Compound	Space group	Case	Method	Remark	Result	expt.
half-Heusler ScPdSb	F-43m	at 6 GPa	PET-OMAD-S (machine-learned potential)	-	atomic volume 19.7 Å³/atom	-
CsCl-type cobalt monoaluminide	-	uniaxially strained by +0.75% along [110]	EAM (force field)	-	lowest q = 0 optical phonon frequency ν_opt (minus sign if imaginary) 362.5 1/cm	-
CdBiSe2I	C2/m	-	r²SCAN+rVV10	-	E_form -0.58 eV/atom	-
Mn3NaRb2F12	P-1	-	r²SCAN+U	-	incompressibility 35 GPa	-
BiBaLi	Pnma	-	DFT (r2SCAN)	-	ρ 6.00 g/cm^3; energy above the convex hull of competing phases 7 meV atom⁻¹; crystal binding energy relative to isolated atoms 2.99 eV/atom	-
La8Ca3N9H2(010)	C2/m	-	r²SCAN+rVV10	-	work function Φ 2.34 eV	-
NbLaBa2O6	C2/m	-	DFT (r2SCAN)	-	net magnetization 0.00 Bohr magnetons per atom	-
α-germanium monoselenide	-	-	PBEsol, on the structure from r²SCAN+rVV10, of the electrons alone	-	PBEsol refractive index 4.202; optical birefringence from the PBEsol functional 0.150	refractive index = 4.25 (at 589 nm)
NaCsSe	P63/mmc	-	hybrid DFT (HSE06)	-	theoretical Eg^dir 2.86 eV	-
SnPb2Li	Fm-3m	-	PET-OMat-S (machine-learned potential)	-	lowest q = 0 optical phonon frequency ν_opt (minus sign if imaginary) 56.44 1/cm	-
Al3P2Sb	I-4m2	-	GLLB-SC	doubtful	hole effective mass (harmonic mean over directions) 0.380 m₀	-
ordered EuI1.5Cl0.5	Pmc21	-	r²SCAN+rVV10	-	shear modulus of elasticity 11 GPa; Young's modulus E 29 GPa	-